Calculated properties

| formula | space group | functional | net magnetic moment μ [Bohr magnetons per atom] |
|---|---|---|---|
| BeGaAsTe | #113 | r2SCAN | 0.00 |